| crystal | space group | theory | result |
|---|---|---|---|
| ScTe | P6₃mc | PET-OMAD-S (machine-learned potential) | conventional cell volume (4 atoms) 129.8 Å³; volume per atom 32.44 Å³ |
| MgPd₂ | Immm | r2SCAN | volume of the unit cell 92.82 Å³; number of formula units Z 2 |
| Nb8C3N5 | Pmmm | PBE | unit cell volume 176.1 Å³; number of atoms in the cell 16 |
| hcp Rh | - | PBE | cell volume (2 atoms) 28.38 Å³; volume per atom 14.19 Å³ |
| NiB | Cmcm | PET-OMat-S (machine-learned potential) | cell volume V (8 atoms) 64.20 Å³ |
| Au₂CdGeS₄ | I-42m | r2SCAN | volume of the conventional unit cell (16 atoms) 362.0 Å³ |
| Ta5NiAl2 | I4/mcm | r2SCAN | volume of the conventional unit cell (32 atoms) 522.9 Å³ |
| Ni4SiGe3 | Pm | PBE | cell volume 106.9 Å³; number of formula units Z 1 |
| TlHgBr₃ | Cmcm | r²SCAN+rVV10 | volume of the conventional unit cell 600.2 Å³; number of formula units Z 4 |
| MgAlGe | P4/nmm | r2SCAN | volume of the conventional unit cell (6 atoms) 110.0 Å³ |
| MgAl₂SnO₆ | R32 | rigid-ion Morse (force field) | volume of the unit cell (hexagonal axes) 286.8 Å³; number of formula units Z 3 |
| TaSTe | R3m | r²SCAN+D3(BJ) | unit cell volume (hexagonal axes) 208.5 Å³; number of atoms in the cell 9 |
| LaHf4N6 | Cmcm | r2SCAN | cell volume (Z = 4) 567.6 Å³; volume per atom 12.90 Å³ |
| HfVCN | P3m1 | PBEsol | unit-cell volume 40.49 Å³; number of atoms in the cell 4; volume per atom 10.12 Å³ |
| Mg2CdZnO4 | P3m1 | PBEsol | conventional cell volume 102.9 Å³; number of atoms in the cell 8 |
| Y₃NiC₄ | Immm | r2SCAN | cell volume 219.2 Å³; number of formula units Z 2 |
| Ti₂NbGe₆ | C222 | TPSS | unit cell volume (18 atoms) 286.9 Å³; volume per atom 15.94 Å³ |
| TiCu₆Zn | Pmm2 | r²SCAN+rVV10 | unit cell volume (8 atoms) 97.20 Å³ |
| CrTaSe5 | P21/m | r²SCAN+rVV10 | volume of the conventional unit cell 302.0 Å³; number of atoms in the cell 14 |
| HfTaSi | P4/nmm | r2SCAN | cell volume V (Z = 2) 106.2 Å³ |
| HfPdRuGa | F-43m | rMS-RPBEl | unit cell volume 249.4 Å³; number of formula units Z 4; volume per atom 15.59 Å³ |
| GeSi₂N₄ | I-42d | PBE | cell volume (28 atoms) 290.0 Å³ |
| La5Ni6 | Cmmm | r2SCAN | unit cell volume 478.9 Å³; number of atoms in the cell 22 |
| GaAl₂P₃ | P3m1 | PBEsol+D3 | unit cell volume (6 atoms) 121.6 Å³ |
| Ta₃MoW₄ | P4/mmm | vdW-DF3-opt1 | volume of the conventional unit cell (8 atoms) 130.7 Å³; volume per atom 16.33 Å³ |
| ZrNb₅Au₂ | P-4m2 | r2SCAN | unit cell volume 145.8 Å³; number of formula units Z 1 |
| Cu₆WO₁₂ | R-3 | r2SCAN | unit-cell volume (hexagonal axes, Z = 3) 633.8 Å³ |
| ZrSnGe₂Si₄O₁₆ | Cm | MACE-MPA-0 (machine-learned potential) | cell volume V 459.9 Å³; number of formula units Z 2; volume per atom 9.582 Å³ |
| Al₂B | P-3m1 | LDA | unit cell volume (Z = 2) 73.59 Å³; volume per atom 12.27 Å³ |
| Cu₂TlGaS₄ | I-4 | MS0 | unit cell volume 326.3 Å³; number of atoms in the cell 16; volume per atom 20.39 Å³ |
| TiRuO4 | P-421m | r2SCAN | volume of the conventional unit cell (Z = 2) 125.7 Å³ |
| Y5In2As | I4/mcm | r2SCAN | unit cell volume 870.4 Å³; number of formula units Z 4 |